DFT results

Ag$_{6}$F$_{5}$ (No. 12) by r2SCAN → unit cell volume 316.4 Å³, number of atoms in the cell 22, volume per atom 14.38 Å³
cubic SrTiO3 (Pm-3m) by revPBE → unit cell volume (5 atoms) 62.20 Å³
L12 Pt$_{3}$Y (No. 221) by LDA → unit cell volume 65.52 Å³, number of formula units Z 1
PbSeSnTe (No. 160) by r2SCAN+rVV10 → unit-cell volume (hexagonal axes, 12 atoms) 365.4 Å³
Co2Pt7 (P-31m) by PET-OMat-S (machine-learned potential) → unit cell volume 132.9 Å³, number of atoms in the cell 9
marcasite-type As$_{2}$Ru by LDA → volume of the conventional unit cell 97.48 Å³, number of atoms in the cell 6
Cl$_{6}$GeHg (No. 148) by r2SCAN → unit cell volume (hexagonal axes) 570.9 Å³, number of atoms in the cell 24, volume per atom 23.79 Å³
BiNdRb$_{2}$S$_{4}$ (No. 10) by r2SCAN+rVV10 → unit-cell volume 229.5 Å³, number of formula units Z 1, volume per atom 28.69 Å³